DFT results

* Sn4S7Se [No. 6]: PBE+D3(BJ) cell volume V 275.4 Å³, number of atoms in the cell 12
* Ba3GeS5 [No. 62]: r2SCAN0 unit-cell volume (36 atoms) 1001 Å³
* AlN [No. 225]: HSE06+D3 volume of the conventional unit cell 63.68 Å³, number of formula units Z 4
* Cu2TlSe2 [No. 139]: DFT (PBEsol) unit cell volume (Z = 2) 200.0 Å³
* ZrTi2 [P6/mmm]: PET-OMat-S (machine-learned potential) unit cell volume (3 atoms) 58.08 Å³, volume per atom 19.36 Å³
* NaReO4 [No. 121]: r2SCAN meta-GGA cell volume (Z = 2) 180.2 Å³
* Cd2SPo [I-42d]: HSE06 hybrid DFT volume of the unit cell (16 atoms) 501.3 Å³
* BaClBr [P4/nmm]: r2SCAN meta-GGA cell volume V 213.9 Å³, number of formula units Z 2, volume per atom 35.65 Å³
* TlLaSe4 [No. 125]: r2SCAN meta-GGA unit cell volume 348.8 Å³, number of formula units Z 2
* rock-salt NaF [Fm-3m]: revPBE volume of the unit cell 110.1 Å³, number of atoms in the cell 8, volume per atom 13.76 Å³
* Fe5Co2Pt2Ni [No. 123]: DFT (PBEsol) volume of the unit cell (Z = 1) 119.3 Å³, volume per atom 11.93 Å³
* AuCuAl2O4 [No. 187]: LAK cell volume 86.90 Å³, number of formula units Z 1